r²SCAN+rVV10 predicts that IrI3 (space group C2/m, monoclinic) has a cell volume (16 atoms) of 524.2 Å³. r2SCAN meta-GGA gives TbRhIn5 (space group P4/mmm) a unit cell volume of 159.6 Å³ and a number of formula units Z of 1. DFT (PBEsol) gives AgCrSeTe (space group R3m, rhombohedral) a cell volume (hexagonal axes) of 314.5 Å³, a number of formula units Z of 3 and a volume per atom of 26.21 Å³. PET-MAD-S 1.6 (machine-learned potential) gives Mg2AlIn (space group P2/m, monoclinic) a unit-cell volume of 83.41 Å³ and a number of formula units Z of 1. WC gives AgAu (space group P4/mmm, tetragonal) a cell volume V (Z = 1) of 33.73 Å³. r²SCAN+rVV10 predicts that MgTe (space group P63/mmc, hexagonal) has a unit cell volume (8 atoms) of 207.9 Å³. DFT (PBE) predicts that Mo3CrN4 (space group P-3m1, trigonal) (remark: doubtful) has a conventional cell volume of 77.18 Å³ and a number of formula units Z of 1. r2SCAN meta-GGA gives Mg2Ga2O5 (space group Pbcm, orthorhombic) a cell volume V (Z = 4) of 370.1 Å³ and a volume per atom of 10.28 Å³. DFT (PBEsol) predicts that Nb3Zn (space group Pmm2, orthorhombic) has a unit cell volume of 67.29 Å³, a number of formula units Z of 1 and a volume per atom of 16.82 Å³. DFT (PBEsol) gives Al2NP (space group Pmn21, orthorhombic) a unit-cell volume (Z = 2) of 116.5 Å³. vdW-DF3-opt2 predicts that Sb (space group I4/mmm) has a volume of the unit cell (2 atoms) of 55.18 Å³. r²SCAN+rVV10 gives Ca3InAs3 (space group Pnma, orthorhombic) a unit cell volume of 716.0 Å³, a number of formula units Z of 4 and a volume per atom of 25.57 Å³.